Computed values

Q: What does r2SCAN meta-GGA give for Bi2MnY6 (P-62m, No. 189)?
A: The magnetic moment is 1.33 μB per formula unit.